| formula | symmetry | case | measured | method | remark | electronic specific heat coefficient [mJ/(mol K²)] |
|---|---|---|---|---|---|---|
| Pd5Au | Cmmm | - | - | PBEsol+DMFT | - | 28.542 |
| PdSc | Cmmm | - | PdSc (CsCl type, Pm-3m): Sommerfeld coefficient 3.68 mJ/(mol K²) | PBEsol+DMFT | doubtful: differences from other cells or methods may come from unequal k-meshes, smearings or other settings | 2.994 |
| Mn8Si | I4/mmm | - | - | PBEsol+DMFT | - | 51.489 |
| Sn4Ir3CoMg4 | I-42m | - | - | PBEsol+DMFT | - | 17.32 |
| NbRuBa2O6 | P4/mmm | P4/mmm-ordered, unlike-pair fraction 67% | - | PBEsol+DMFT | - | 12.59 |
| VSn4 | I-42m | -1% uniaxial strain along [100] | - | PBEsol+DMFT | - | 14.660 |
| TiGa7 | Fm-3m | - | - | PBEsol+DMFT | - | 10.352 |
| Al3Co2 | P-3m1 | ε_biax = +1% in the (11-20) plane | - | PBEsol+DMFT | - | 13.725 |
| TiBaAs2 | P63/mmc | keeping the BaHfAs2 lattice | - | PBEsol+DMFT | - | 2.460 |
| CuSiS2Se | C2/m | - | - | PBEsol+DMFT | - | 8.735 |
| Ni5Ir | P-62m | ε_biax = +1.5% in the (0001) plane | - | PBEsol+DMFT | - | 53.472 |
| Co2PtNi2 | I4/mmm | (110) surface, 3.6 Å film | - | PBEsol+DMFT | - | 217.05 |
| RhAu3 | Pm-3m | - | - | PBEsol+DMFT | - | 9.524 |
| MoPtO4 | P21212 | - | - | PBEsol+DMFT | - | 19.500 |
| WVSi2C4 | P3m1 | keeping the NbWSi2C4 lattice | - | PBEsol+DMFT | - | 6.824 |
| Al2Rh2Ge | C2/m | - | - | PBEsol+DMFT | - | 4.710 |
| Sn2CuV | P4/mmm | - | - | PBEsol+DMFT | not the ground state | 18.560 |
| Rh2Sb | Pnma | - | - | PBEsol+DMFT | - | 5.106 |
| PdCoMnV | Pmmm | - | - | PBEsol+DMFT | - | 44.08 |
| VSi | P213 | - | - | PBEsol+DMFT | - | 2.772 |
| Ni5S | P-1 | keeping the Pd5S lattice | - | PBEsol+DMFT | doubtful: the cells may differ in a second way, such as a distortion that only some of them made, so their differences needn't come from the stated change | 89.10 |
| Ti2VSiC4 | P3m1 | - | - | PBEsol+DMFT | - | 11.992 |
| LaRh2B2N | I4/mmm | - | - | PBEsol+DMFT | - | 2.430 |
| Ni4Pt3PdCo | Fmm2 | - | - | PBEsol+DMFT | - | 142.38 |